DFT results

With MS2, we obtain for LaV2Al20 [Fd-3m] a magnetic moment per atom of 0.0 Bohr magnetons per atom.
With r2SCAN+rVV10 shifted to the HSE06 gap, we obtain for orthorhombic LiNb6Cl19 [Pmma] a n(0) of 2.34, an optical dielectric constant of 5.46, a RI at 589 nm of 2.18, a long-wavelength Δn of 0.301, a birefringence at a wavelength of 589 nm of 0.174 and a direct absorption onset at α = 1 μm⁻¹ of 1.76 eV.
Calculations on triclinic MgGa8Al2 [P-1] with r²SCAN yield a width of the hyperbolic frequency range of 0.00 eV and a mean imaginary dielectric constant ε₂ due to interband transitions at wavelengths of 800 to 2500 nm of 130.
With r2SCAN+SOC, we obtain for monoclinic Ti2VTe4 [Cm] an orbital contribution to the V magnetic moment with spins oriented along [0.57 1 0.34] of -0.006 Bohr magnetons and an orbital contribution to the V magnetic moment with spins oriented along [−0.20 1 −0.40] of -0.003 Bohr magnetons.
With r²SCAN, we obtain for Ba3IrO6 [Fm-3m] a mean atoms-in-molecules (AIM) basin volume for Ba of 24.2 Å^3, a mean atoms-in-molecules (AIM) basin volume for Ir of 10.2 Å^3 and a mean atoms-in-molecules (AIM) basin volume for O of 14.6 Å^3.
With r²SCAN, we obtain for monoclinic PtAu2Sn2Sb2 [C2/m] an absorption cross section per unit volume of a small sphere in water from 400 to 700 nm of 12 μm²/μm³ and an absorption cross section per unit volume of a small sphere in water from 700 to 1350 nm of 3.7 μm²/μm³.
With r²SCAN, we obtain for La5AuAl19 [I4mm] an interband contribution to ε2 at 0.5 eV of 83, an interband contribution to ε2 at 0.75 eV of 56, an interband contribution to ε2 at 1 eV of 49, an interband contribution to ε2 at 1.25 eV of 37, an interband contribution to ε2 at 1.5 eV of 29 and an interband contribution to ε2 at 2 eV of 26.
With r2SCAN+U+rVV10, we obtain for tetragonal Rb2MnBrCl5 [I4mm] an unsigned quadrupole coupling constant (QCC) of Mn of 2.23 MHz, a highest zero-field quadrupole resonance frequency of the Mn nuclei of 0.669 MHz, an EFG Vzz (Br) of 45.5 ×10²¹ V/m², a Br-site field-gradient asymmetry parameter of 0.00, an unsigned quadrupole coupling constant (QCC) of Br of 340 MHz and a highest zero-field quadrupole resonance frequency of the Br nuclei of 170 MHz.
With r²SCAN, we obtain for rhombohedral TlYBi2O6 [R3] an EFG Vzz (Tl) of 20.1 ×10²¹ V/m², a Tl-site field-gradient asymmetry parameter of 0.00, an EFG Vzz (Y) of 7.53 ×10²¹ V/m² and an Y-site field-gradient asymmetry parameter of 0.00.
Calculations on orthorhombic LaCu7Zn5 [Imm2] with r²SCAN yield a L* of 85, a CIELAB a* (+ red, − green) of 5, a b* coordinate in CIELAB colour space of 6 and a CIE 1976 a,b chroma of 7.
With PET-OMat-S (machine-learned potential), we obtain for Sn4S3Te [C2/m] (remark: without LO-TO splitting) an ω_max(Γ) of 183 cm-1.
With r²SCAN, we obtain for monoclinic Hf2ZrNiPd3As4 [Pm] an atomic volume of 17 Å^3/atom.